Simulation summary

[HSE06] rutile TiO2, Ti-site Nb (Nb(Ti)) (remark: further charges may be stable): (+1/0) CTL above the VBM = 3.07 eV, (+1/0) CTL below the CBM = 0.33 eV [observed: TiO2 (phase not stated): defect level below the conduction band 0.2 eV (for Nb, donor, impurity ionisation energy)]
[r2SCAN] SrPd2PtAs (space group P4/nmm): modulus of rigidity = 40.9 GPa, E-modulus = 109 GPa, Poisson's ratio ν = 0.33, mass per unit volume = 9.68 g/cc, bulk modulus under hydrostatic loading = 105 GPa, AU = 0.41
[r2SCAN+rVV10 shifted to the HSE06 gap] PbMo2O5(SeO3)2 (space group P-1): zero-frequency electronic refractive index = 2.15, ion-clamped dielectric constant = 4.64, 589 nm refractive index = 2.24, birefringence Δn at long wavelengths = 0.202, Δn at 589 nm = 0.231, Abbe value = 18
[MGGAC] Fe2AlSi (space group P4/mmm), (110) surface, 7.9 Å film: electronic density of states near the Fermi level (within about 0.2 eV) = 0.447 states/eV per atom, electron spin polarization in an energy window around EF = -10.42 %, largest atomic spin magnetic moment = 2.449 Bohr magnetons